Computed values

In3Se4 (No. 166) by r2SCAN+D3(BJ) -> volume of the unit cell (hexagonal axes, 21 atoms) 529.6 Å³, volume per atom 25.22 Å³